r²SCAN run on La2AgO2 in I4/mmm finished: states at the Fermi level per eV per atom of its element (Ag 4d) = 0.016, states at the Fermi level per eV per atom of its element (La 5d) = 0.40, states at the Fermi level per eV per atom of its element (La 4f) = 0.058, states at the Fermi level per eV per atom of its element (O 2p) = 0.028
HSE06 run on Rb2NpI4Br2 in C2/m finished: calculated least direct gap = 2.37 eV
r²SCAN run on La6AuN in R-3 finished: electrons per atom (filled shells, N 2p) = 3.9, band centre from the Fermi level (filled shells, N 2p) = -3.34 eV
HSE06 run on CoOsO4 in C2/m finished: calculated band gap = 0.98 eV
r²SCAN run on NdFeSi in P4/nmm finished: density = 6.42 g/cm³, energy above competing phases = 67 meV/atom, states at Fermi level = 0.68 per eV per atom
PBEsol+DMFT run on Ta3CrSe8 in P-6m2, neutral Se self-interstitial, supercell of 36 atoms (remark: not the ground state) finished: largest lasting moment of a d shell in the paramagnet = 2.273 μB, largest instantaneous moment of a d shell = 2.851 μB
r²SCAN run on beta-HgS in F-43m, +3.6% shear strain between [110] and [001] finished: energy relative to the unstrained cell = 2.357 meV/atom, shear stress = 0.816 GPa
PET-OMat-S (machine-learned potential) run on iron tetranitride in P-1 finished: lowest optical phonon at the zone centre (negative if imaginary) = 336.7 cm⁻¹
r²SCAN run on SrCaTi2N4 in P4mm finished: strongest Raman line = 836 cm-1, strongest Raman line percent of area = 24, strongest Raman line efficiency = 1200 ×10⁻⁹ per cm per sr, total Raman efficiency = 5200 ×10⁻⁹ per cm per sr, mean electronic permittivity = 7.36
r²SCAN run on zinc-blende aluminum phosphide in F-43m finished: band edge's slope at 300 K (valence edge at a fixed lattice) = 0.23 meV/K, band edge's zero point shift (valence edge at a fixed lattice) = 61 meV, band edge's shift at 300 K (valence edge at a fixed lattice) = 104 meV
HSE06 run on monoclinic zirconia in P21/c, vacancy–Ti complex (V_Zr–Ti_Zr) (remark: the host may rearrange around Ti_Zr–v_Zr(0); Ti_Zr–v_Zr can rearrange into a lower defect) finished: net spin moment (charge 0) = 0 μB
r²SCAN run on TiTaRh6 in P4/mmm finished: nearest neighbours (Rh–Rh) = 2.71 Å, nearest neighbours (Ti–Rh) = 2.71 Å, nearest neighbours (Ta–Rh) = 2.72 Å